crystalline Mo₃Pt/HfO₂ interface, interfacial oxygen 4.5 nm⁻²
functional: r²SCAN with HSE06 band edges
remark: a learned potential made the glass; doubtful
p-SBH: 3.365 eV